Simulation summary

Compound	Symmetry	Method	Result
Sn2PtS3Se3	P3m1	MACE-MPA-0+D3(BJ) (machine-learned potential)	unit cell volume (9 atoms) 203.9 Å³
Al9In3N2	P-3m1	DFT (r2SCAN)	unit cell volume 242.8 Å³; number of formula units Z 1
LaIn2	P6/mmm	DFT (r2SCAN)	cell volume (Z = 1) 84.89 Å³; volume per atom 28.30 Å³
Zn2CdHgTe4	P-42m	PET-OMat-S (machine-learned potential)	unit-cell volume 263.5 Å³; number of formula units Z 1
BaZnIn3	I4mm	DFT (r2SCAN)	unit cell volume (10 atoms) 274.4 Å³
MgCoRhGe	F-43m	DFT (r2SCAN)	unit cell volume 212.3 Å³; number of atoms in the cell 16; volume per atom 13.27 Å³
Bi2Si2O7	Fd-3m	TM	unit cell volume (Z = 8) 969.2 Å³
C4H2N5NaO	P21/c	r²SCAN+rVV10	unit-cell volume (52 atoms) 690.0 Å³